Calculations on a (0001)-oriented surface of BiGeTe3 (P-31m) with r2SCAN+D4 yield a surface ionization potential of 5.26 eV.
With r²SCAN, we obtain for AlCrO3 (R-3) an incompressibility of 245 GPa.
With HSE06, we obtain for a H interstitial defect in luzonite-type In3GaAs4 (P-43m) a donor level (+/0) above Ev of 0.58 eV and a donor level (+/0) below Ec of 0.00 eV.
Calculations on holes in CdGaAsS (R3m) with HSE06+SOC yield a S (300 K, doping 1e+18 cm⁻³) of 360 μV K⁻¹, a S (300 K, doping 1e+19 cm⁻³) of 184 μV K⁻¹, a S (300 K, doping 1e+20 cm⁻³) of 91 μV K⁻¹ and a S (300 K, doping 1e+21 cm⁻³) of 32 μV K⁻¹.
With r2SCAN+rVV10 shifted to the HSE06 gap, we obtain for Rb4PdO2 (R-3m) a computed E_onset − Eg of 0.36 eV, an optical absorption edge at 10 μm⁻¹ (direct transitions only) of 3.04 eV, a 589 nm absorption coefficient due to k-conserving transitions of 0.00 per μm and an ideal solar cell efficiency for a 0.5 μm thick absorber with direct absorption only of 9.0 %.
With r²SCAN, we obtain for Sc5NiPt4 (P4/mmm) a real part of the dielectric constant at a wavelength of 633 nm of -6.1 and an ε″(633 nm) of 7.3.
With r2SCAN+rVV10, we obtain for PdSe2Br6 (P-1) an energy above the hull (EAH) of 4 meV per atom, an E_coh of 2.32 eV atom⁻¹ and a mass density of 4.55 g/cm3.
Calculations on Y2Pd4AlSn3 (P-4m2) with r²SCAN yield a nearest-neighbour bond length d(Pd–Sn) of 2.57 Å, a nearest-neighbour bond length d(Pd–Al) of 2.60 Å and a nearest-neighbour bond length d(Y–Pd) of 3.34 Å.
Calculations on Mn3FePd12 (P4/mmm) with r²SCAN yield a ΔEf of -0.31 eV atom⁻¹.
Calculations on Fe2PdSb6 (Pnnm) with r2SCAN+rVV10 yield a lowest zone-center optical phonon frequency of 63 cm-1 and a highest Γ-point phonon frequency without LO–TO splitting of 269 cm-1.
With r2SCAN with HSE06 band edges, we obtain for a H interstitial defect in Ga8SbAs7 (F-43m) a transition level (+/−) above Ev of 0.65 eV and a transition level (+/−) below Ec of 0.27 eV.
With LDA, we obtain for Z phase (NbCrN) (+1% axial strain in the [001] direction) an electronic density of states near the Fermi level (within about 0.2 eV) of 0.366 states/eV per atom, a strain energy Es of 1.615 meV per atom and a stress along the uniaxial loading direction (positive for tension) of 5.049 GPa.
Calculations on Rh2NbIn (Fm-3m) with r²SCAN yield a net magnetic moment μ of 0.28 μB/atom.
Calculations on amorphous 57.5TiO2–14.9Ta2O5–27.6ZrO2 (mol%) with r²SCAN (remark: a learned potential made the glass) yield a zero-frequency dielectric constant of 24.4.
Calculations on inverse trirutile Mn2TeO6 (P21/c) with HSE06 yield a computed minimum direct energy gap of 1.90 eV.
Calculations on Tb3Mn3Ga2Si (P-62m) with r²SCAN yield a max. spin moment in a sphere (excl. 4f moments) of 3.90 Bohr magnetons.
With r²SCAN, we obtain for YRh3B2 (P6/mmm) an averaged Y self-IFC of 103 N/m, an averaged Rh self-IFC of 199 N/m and an averaged B self-IFC of 127 N/m.
With HSE06, we obtain for the (001) surface of PtAg8 (I4/mmm) (8.0 Å film) (remark: doubtful) an electronic density of states near the Fermi level (within about 0.2 eV) of 0.258 states/eV per atom.
With r²SCAN, we obtain for Gd3Y13O24 (C2) a Gd a-axis RMS displacement at 298 K of 0.063 Å, a square root of the b-axis mean-square displacement of Gd at 298 K of 0.062 Å, a root-mean-square displacement of gadolinium along the c axis at 298 K of 0.062 Å, an Y a-axis RMS displacement at 298 K of 0.063 Å, a square root of the b-axis mean-square displacement of Y at 298 K of 0.063 Å and a root-mean-square displacement of yttrium along the c axis at 298 K of 0.063 Å.
Calculations on Sr2SnSbAs (P21/m) (absolute temperature 600 K) with r2SCAN+rVV10 yield an upper cut-off frequency enclosing 50% of the integrated spectral thermal conductivity κ(ω) of 29 cm-1 and an upper cut-off frequency enclosing 90% of the integrated spectral thermal conductivity κ(ω) of 79 cm-1.
With PBEsol, we obtain for In2SnF6 (Fm-3m) an incompressibility of 20 GPa.
With HSE06+D3(BJ), we obtain for C2H14F4O5SeZr (P-1) (remark: doubtful) a me* of 5.05 m0.
Calculations on CaTi2O5 (Cmcm) with r²SCAN yield a mean Ca Bader volume of 11.7 Å³, a mean Ti Bader volume of 7.3 Å³ and a mean O Bader volume of 14.8 Å³.
Calculations on Sr2AcTaN4 (Pmn21) with r²SCAN yield a principal EFG component Vzz at the Sr site of -5.24 ×10²¹ V/m², an EFG asymmetry parameter η at the Sr site of 0.50, a magnitude of e²qQ/h at the Sr site of 38.6 MHz, a max. NQR freq. (Sr) of 6.31 MHz, a principal EFG component Vzz at the Ac site of -13.9 ×10²¹ V/m² and an EFG asymmetry parameter η at the Ac site of 0.28.
Calculations on La3Cu3Al8 (Immm) with r²SCAN yield a worst-axis resistivity scaling figure of merit ρ0 × λ of 42.4 ×10⁻¹⁶ Ω m².
With r²SCAN, we obtain for Pb2GeO6 (Pbcn) a net magnetic moment μ of 0.00 μB/atom.
With r2SCAN with HSE06 band edges, we obtain for O vacancy in alpha-AgGaO2 (R-3m) (remark: further charges may be stable) a double donor level (2+/+) above Ev of 0.91 eV, a double donor level (2+/+) below Ec of 1.11 eV, a donor level (+/0) above Ev of 1.29 eV and a donor level (+/0) below Ec of 0.72 eV.
Calculations on BaSb2 (P21/m) with r2SCAN+SOC (remark: The undoped crystal's own electrons and holes change the coefficient by 10 μV/K or more up to 10²⁰ per cm³ at 300 K, up to 10²⁰ at 600 K and up to 10²⁰ at 900 K, and the second set's often at heavier doping and lower temperature too. Those values, of which some even have their sign reversed, hang on the overlap, and on giving electrons and holes the same relaxation time. r2SCAN can close a real gap) yield an undoped Seebeck coefficient α at 600 K (scattering rate ∝ DOS) of 21 μV K⁻¹ and an undoped Seebeck coefficient α at 900 K (scattering rate ∝ DOS) of 22 μV K⁻¹.
With r2SCAN+rVV10, we obtain for ThIBr (P21/m) an EFG asymmetry parameter η at the Th site of 0.03 and an EFG asymmetry parameter η at the I site of 0.10.
With r2SCAN+rVV10, we obtain for K2AsTe2 (Pnma) a b-axis electron effective mass of 0.22 m0, a me* along a of 1.1 m0 and a me*[001] of 2.3 m0.
With r²SCAN, we obtain for BaAlSi5O2N7 (P1) a density of states effective mass for electrons of 0.56 m0, an effective density of states for electrons at T = 300 K of 1e+19 cm^-3, a gap to the next-higher conduction band of 0.33 eV, an effective mass (holes) of 1.9 m0, a m*_DOS,h of 2.0 m0 and a valence band effective density of states Nv at 300 K of 7.1e+19 cm^-3.
Calculations on Ba3Sb2O (Pbam) with r2SCAN+SOC (remark: The undoped crystal's own electrons and holes change the coefficient by 10 μV/K or more up to 10¹⁸ per cm³ at 600 K and up to 10¹⁹ at 900 K, and the second set's often at heavier doping and lower temperature too. Those values, of which some even have their sign reversed, hang on the gap, and on giving electrons and holes the same relaxation time. r2SCAN usually makes a gap too narrow. HSE06 gives these bands a gap of 0.90 eV) yield a relaxation-time-normalized electrical conductivity of the undoped crystal at 300 K of 1.5e-05 ×10¹⁸ per Ω m s, a relaxation-time-normalized electrical conductivity of the undoped crystal at 600 K of 0.019 ×10¹⁸ per Ω m s and a relaxation-time-normalized electrical conductivity of the undoped crystal at 900 K of 0.24 ×10¹⁸ per Ω m s.